Task: estimate the r²SCAN+U result for Ba2CaFeO6 (Fm-3m) (at 600 K).
Answer: frequency below which heat is carried (50%) 46 cm-1 and frequency below which heat is carried (90%) 176 cm-1

Task: estimate the r²SCAN+U result for NiCoGaO4 (P4122) (at 300 K).
Answer: frequency below which heat is carried (50%) 79 cm-1 and frequency below which heat is carried (90%) 144 cm-1

Q: What does DFT (r2SCAN) give for Ruddlesden-Popper SrSm2Al2O7 (at 600 K)?
A: The frequency below which heat is carried (50%) is 96 cm-1 and the frequency below which heat is carried (90%) is 500 cm-1.

Task: estimate the DFT (r2SCAN) result for BaVO2(PO4) (P21/c) (at 300 K).
Answer: frequency below which heat is carried (50%) 44 cm-1 and frequency below which heat is carried (90%) 172 cm-1

Q: What does DFT (r2SCAN) give for CuAu-ordered CuInS2 (at 300 K)?
A: The frequency below which heat is carried (50%) is 35 cm-1 and the frequency below which heat is carried (90%) is 88 cm-1.

Q: What does DFT (r2SCAN) give for PdSb2O6 (P42/mnm) (at 600 K)?
A: The frequency below which heat is carried (50%) is 88 cm-1 and the frequency below which heat is carried (90%) is 193 cm-1.

Q: What does DFT (r2SCAN) give for GaPO4 (C2221) (at 300 K)?
A: The frequency below which heat is carried (50%) is 51 cm-1.

Q: What does r²SCAN+rVV10 give for ZnIr2Te4 (Fd-3m) (at 300 K)?
A: The frequency below which heat is carried (50%) is 36 cm-1 and the frequency below which heat is carried (90%) is 98 cm-1.

Q: What does DFT (r2SCAN) give for olivine-type Mg2GeSe4 (at 300 K)?
A: The frequency below which heat is carried (50%) is 42 cm-1 and the frequency below which heat is carried (90%) is 87 cm-1.

Task: estimate the DFT (r2SCAN) result for ScVCo2Sb2 (Pmn21) (at 600 K).
Answer: frequency below which heat is carried (50%) 69 cm-1 and frequency below which heat is carried (90%) 142 cm-1

Q: What does r²SCAN+rVV10 give for Ga2TeSe2 (Cc) (at 600 K)?
A: The frequency below which heat is carried (50%) is 28 cm-1 and the frequency below which heat is carried (90%) is 77 cm-1.

Q: What does r²SCAN+U give for FeGeMoO6 (P42nm) (at 600 K)?
A: The frequency below which heat is carried (50%) is 91 cm-1 and the frequency below which heat is carried (90%) is 243 cm-1.

Task: estimate the r²SCAN+rVV10 result for InS (R3m) (at 600 K).
Answer: frequency below which heat is carried (50%) 49 cm-1 and frequency below which heat is carried (90%) 90 cm-1

Q: What does DFT (r2SCAN) give for CuInSnS4 thiospinel (Imma) (at 600 K)?
A: The frequency below which heat is carried (50%) is 37 cm-1 and the frequency below which heat is carried (90%) is 108 cm-1.

Q: What does r²SCAN+rVV10 give for Sr6TeSe2S3 (C2/m) (at 600 K)?
A: The frequency below which heat is carried (50%) is 47 cm-1 and the frequency below which heat is carried (90%) is 99 cm-1.

Task: estimate the DFT (r2SCAN) result for ScZr3Sb2 (I4mm) (at 600 K).
Answer: frequency below which heat is carried (50%) 71 cm-1 and frequency below which heat is carried (90%) 160 cm-1

Q: What does r²SCAN+rVV10 give for VSe5 (Cmcm) (at 300 K)?
A: The frequency below which heat is carried (50%) is 53 cm-1 and the frequency below which heat is carried (90%) is 116 cm-1.

Task: estimate the r²SCAN+rVV10 result for BiSbTe3 (P21/m) (at 300 K).
Answer: frequency below which heat is carried (50%) 19 cm-1 and frequency below which heat is carried (90%) 85 cm-1

Q: What does DFT (r2SCAN) give for Dy3CuSiS7 (P63) (at 600 K)?
A: The frequency below which heat is carried (50%) is 39 cm-1 and the frequency below which heat is carried (90%) is 99 cm-1.

Task: estimate the DFT (r2SCAN) result for Li3NbO4 (Pmn21) (at 600 K).
Answer: frequency below which heat is carried (50%) 74 cm-1 and frequency below which heat is carried (90%) 268 cm-1

Task: estimate the DFT (r2SCAN) result for G-La2Si2O7 (at 600 K).
Answer: frequency below which heat is carried (50%) 53 cm-1 and frequency below which heat is carried (90%) 496 cm-1

Q: What does DFT (r2SCAN) give for perovskite NaOsO3 (at 600 K)?
A: The frequency below which heat is carried (50%) is 85 cm-1 and the frequency below which heat is carried (90%) is 263 cm-1.

Task: estimate the DFT (r2SCAN) result for ZnBe3O4 (I-42m) (at 300 K).
Answer: frequency below which heat is carried (50%) 101 cm-1 and frequency below which heat is carried (90%) 423 cm-1

Q: What does DFT (r2SCAN) give for cotunnite-type CaH2 (Pnma) (at 300 K)?
A: The frequency below which heat is carried (50%) is 123 cm-1 and the frequency below which heat is carried (90%) is 211 cm-1.

Q: What does DFT (r2SCAN) give for GdTaO4 (P2/c) (at 300 K)?
A: The frequency below which heat is carried (50%) is 63 cm-1 and the frequency below which heat is carried (90%) is 268 cm-1.

Q: What does DFT (r2SCAN) give for SnSi2As4 (P-42m) (at 300 K)?
A: The frequency below which heat is carried (50%) is 53 cm-1 and the frequency below which heat is carried (90%) is 111 cm-1.

Q: What does DFT (r2SCAN) give for SmAsO4 (I41/a) (at 600 K)?
A: The frequency below which heat is carried (50%) is 70 cm-1 and the frequency below which heat is carried (90%) is 208 cm-1.

Task: estimate the r²SCAN+rVV10 result for MgBe2Te3 (Cc) (at 600 K).
Answer: frequency below which heat is carried (50%) 47 cm-1 and frequency below which heat is carried (90%) 106 cm-1

Q: What does DFT (r2SCAN) give for MgPdTeO6 (P-31c) (at 600 K)?
A: The frequency below which heat is carried (50%) is 103 cm-1 and the frequency below which heat is carried (90%) is 181 cm-1.

Q: What does r²SCAN+U give for TaVO4 (C2/m) (at 600 K)?
A: The frequency below which heat is carried (50%) is 68 cm-1 and the frequency below which heat is carried (90%) is 274 cm-1.

Task: estimate the r²SCAN+rVV10 result for PdTi2S6 (P-1) (at 600 K).
Answer: frequency below which heat is carried (50%) 65 cm-1 and frequency below which heat is carried (90%) 204 cm-1

Q: What does DFT (r2SCAN) give for Be2GeSiAs4 (I-4) (at 300 K)?
A: The frequency below which heat is carried (50%) is 62 cm-1 and the frequency below which heat is carried (90%) is 136 cm-1.